DFT results

Crystal & Functional & Result \\
\hline
Fm-3m ScB12(111) on Pm-3m CoAl(111) & r²SCAN+rVV10 & shortest distance across the interface 1.94 Å \\
tetragonal NbTe$_{4}$(110) deposited on tetragonal CsAgO(110) & r²SCAN+rVV10 & shortest distance across the interface 3.38 Å; dipole potential step across the interface 1.30 eV \\
cubic HfC(100) deposited on tetragonal Nd$_{2}$O$_{2}$Te(103) & r²SCAN+rVV10 & shortest distance across the interface 2.14 Å; dipole potential step across the interface 0.430 eV \\
P21/m TaSe3(10-2) on I-42d ZnSnP2(110) & r²SCAN+rVV10 & shortest distance across the interface 2.31 Å; dipole potential step across the interface 0.13 eV \\
tetragonal In(101) deposited on cubic PbF$_{2}$(110) & r²SCAN+rVV10 & shortest distance across the interface 2.45 Å; dipole potential step across the interface 0.656 eV \\
cubic GaP(100) deposited on orthorhombic SrBi$_{2}$Ta$_{2}$O$_{9}$(100) & r²SCAN+rVV10 & shortest distance across the interface 1.93 Å; dipole potential step across the interface 0.27 eV \\
TaN(11$\bar{2}$0) [P$\bar{6}$2m] deposited on tetragonal AlInAs$_{2}$(001) [zincblende (100)] & r²SCAN+rVV10 & shortest distance across the interface 2.19 Å \\
cubic PrB$_{6}$(111) deposited on hexagonal MoSe$_{2}$(0001) & r²SCAN+rVV10 & shortest distance across the interface 2.97 Å; dipole potential step across the interface -0.10 eV \\
trigonal GeO$_{2}$(10$\bar{1}$1) deposited on tetragonal Ca$_{4}$Bi$_{2}$O(001) & r²SCAN+rVV10 & shortest distance across the interface 2.17 Å; dipole potential step across the interface 1.44 eV \\
rhombohedral MoB$_{2}$(01$\bar{1}$2) deposited on tetragonal HfO$_{2}$(101) & r²SCAN+rVV10 & shortest distance across the interface 1.47 Å; dipole potential step across the interface -0.255 eV \\
cubic ThSe(100) deposited on cubic Dy$_{2}$O$_{3}$(110) & r²SCAN+rVV10 & shortest distance across the interface 2.22 Å; dipole potential step across the interface 1.25 eV \\
cubic Rh$_{2}$P(100) deposited on cubic NaCl(100), lattice match 2 & r²SCAN+rVV10 & shortest distance across the interface 2.56 Å; dipole potential step across the interface 2.03 eV \\
Fm-3m Al(100) on Cmc21 SrBi2Ta2O9(100) & r²SCAN+rVV10 & shortest distance across the interface 1.80 Å; dipole potential step across the interface -0.689 eV \\
P-43m Cu3TaSe4(100) on Cmc21 SrBi2Ta2O9(100) & r²SCAN+rVV10 & shortest distance across the interface 2.03 Å \\
cubic TiIr$_{3}$(100) deposited on tetragonal Cu$_{2}$CdSiTe$_{4}$(001) & r²SCAN+rVV10 & shortest distance across the interface 2.57 Å; dipole potential step across the interface 0.16 eV \\
cubic ZnGa$_{2}$O$_{4}$(100) deposited on tetragonal BaTe$_{3}$(001) & r²SCAN+rVV10 & shortest distance across the interface 2.19 Å \\
cubic FeRh(100) deposited on trigonal Te(10$\bar{1}$0) & r²SCAN+rVV10 & shortest distance across the interface 2.59 Å; dipole potential step across the interface -0.27 eV \\
hexagonal NiSb(0001) deposited on cubic LaSn$_{3}$(111) & r²SCAN+rVV10 & shortest distance across the interface 2.48 Å \\
Fd-3m C(100) on P4/nmm WO3(001) & r²SCAN+rVV10 & shortest distance across the interface 1.27 Å \\
cubic NdCd(110) deposited on cubic NaI(100) & r²SCAN+rVV10 & shortest distance across the interface 3.27 Å; dipole potential step across the interface 0.93 eV \\
cubic Na(110) deposited on orthorhombic CdUO$_{4}$(010) & r²SCAN+rVV10 & shortest distance across the interface 2.21 Å; dipole potential step across the interface -1.99 eV \\
Pnma Ca3AsN(100) on R-3m CuRhO2(10-14) & r²SCAN+rVV10 & shortest distance across the interface 1.46 Å \\
Pm-3m YAg(111) on P63/mmc MoSe2(0001) & r²SCAN+rVV10 & shortest distance across the interface 2.79 Å; dipole potential step across the interface -1.85 eV \\
hexagonal YB$_{2}$(10$\bar{1}$0) deposited on orthorhombic Pt$_{3}$Ge$_{2}$(100), lattice match 2 & r²SCAN+rVV10 & shortest distance across the interface 1.94 Å \\
orthorhombic W$_{2}$C(101) deposited on trigonal HfS$_{2}$(0001) & r²SCAN+rVV10 & shortest distance across the interface 2.39 Å; dipole potential step across the interface -1.08 eV \\
Fm-3m InTe(111) on Pnma Sn2S3(001) & r²SCAN+rVV10 & shortest distance across the interface 2.56 Å; dipole potential step across the interface -0.60 eV \\
cubic AlP(100) deposited on tetragonal Ba$_{3}$TiS$_{5}$(001) & r²SCAN+rVV10 & shortest distance across the interface 2.25 Å \\
cubic Pd(111) deposited on tetragonal LuVO$_{4}$(100), lattice match 2 & r²SCAN+rVV10 & shortest distance across the interface 2.08 Å; dipole potential step across the interface 0.271 eV \\
cubic VH$_{2}$(110) deposited on cubic SrS(100), lattice match 2 & r²SCAN+rVV10 & shortest distance across the interface 2.44 Å; dipole potential step across the interface 1.34 eV \\
hexagonal MoN(10$\bar{1}$0) deposited on cubic KZnF$_{3}$(100) & r²SCAN+rVV10 & shortest distance across the interface 1.92 Å \\
orthorhombic BaTiO$_{3}$(010) deposited on orthorhombic Ba$_{2}$In$_{2}$O$_{5}$(100) & r²SCAN+rVV10 & shortest distance across the interface 2.00 Å; dipole potential step across the interface -1.02 eV \\
orthorhombic Pd$_{3}$Te$_{2}$(010) deposited on rhombohedral LiPb(11$\bar{2}$0), lattice match 3 & r²SCAN+rVV10 & shortest distance across the interface 2.57 Å; contact potential difference (CPD) 0.940 eV \\